{"compound": "non-crystalline Ta-Si-Hf-O (cation ratio Ta:Si:Hf = 44:37:19)", "method": "r2SCAN+rVV10", "remark": "a learned potential made the glass", "mean Z*_Hf [e]": 4.93, "mean Z*_O [e]": -2.13, "mean Z*_Si [e]": 3.68, "mean Z*_Ta [e]": 5.61}